First-principles data

pyrochlore Bi2Sn2O7 in Fd-3m by r²SCAN => directionally averaged high-frequency permittivity 5.39
Rb3PbIn3O8 in No. 166 by r²SCAN => volume 16.6 A^3/atom
1T-hafnium(IV) sulfide in No. 164, (0001)-plane biaxial strain: +1% by rev-vdW-DF2 => frequency of the lowest Γ-point optical mode (negative values denote imaginary frequencies) 150.8 cm-1
Ti6AgBi2 in P-62m by r²SCAN => Ti 3d PDOS at EF (states/eV/Ti atom) 1.04, Ag 4d PDOS at EF (states/eV/Ag atom) 0.11, Bi 6s PDOS at EF (states/eV/Bi atom) 0.004, Bi 6p PDOS at EF (states/eV/Bi atom) 0.054
Cd5S3Te2 in No. 160 by PBEsol => bulk modulus 50 GPa
SrMnNpO5 in P-1 by r2SCAN+U shifted to the HSE06 gap => calculated blueshift of the absorption onset from the bandgap 0.23 eV, direct absorption edge (α = 10 μm⁻¹) 2.85 eV, direct absorption coefficient at 589 nm 0.00 per μm, maximum theoretical PV efficiency for a 0.5-micrometer-thick absorber (direct absorption only) 12.8 %
Ra3CdTa2O9 in P-3m1 by r2SCAN + spin-orbit coupling => electronic band gap at the r2SCAN+SOC level 3.99 eV
BaP2 in No. 14 by r2SCAN+rVV10 => bulk modulus divided by modulus of rigidity 1.75, speed of sound (longitudinal) 4.22 km s⁻¹, transverse acoustic velocity 2.41 km s⁻¹, Debye sound velocity vD 2.67 km s⁻¹, Debye temperature θD 267 K, κph,min 0.56 W/m-K
MoSeS in P-3m1, F on Se's site, in the growth that favours it most by r2SCAN+rVV10 with HSE06 band edges => E_form at the VBM (q = +1) 0.89 eV, E_form at the VBM (q = 0) 1.29 eV, E_form at the VBM (q = -1) 2.49 eV
Ba8Al10O5(BO3)12 in No. 2, Mg(Al) center, 2i position, fractional coordinates 0.4, 0.37, 0.19 by r2SCAN with HSE06 band edges (remark: further charges may be stable) => full width at half maximum of the emission band at 300 K for electron capture at charge 0 0.91 eV
LiNd5S8 in No. 82 by r2SCAN shifted to the HSE06 gap => RI at 589 nm (polarization ⊥ c) 2.82, refractive index n in the crystallographic c direction at λ = 589 nm 2.85
Sc4SbS2 in No. 63 by PBEsol + spin-orbit coupling => phonon energy at 50% accumulation of the 77 K electrical resistivity 9.8 meV